RPBE gives a (0001)-oriented hexagonal Sc10Ge3Sb3 surface [P-62m, no. 189] (remark: on the ScSb side of (0001), nearest to Sc) a barrier to splitting adsorbed N2 in RPBE of 0.20 eV, a barrier to splitting gaseous N2 in RPBE of 0.03 eV and an energy of N2's fragments side by side in RPBE of -4.23 eV.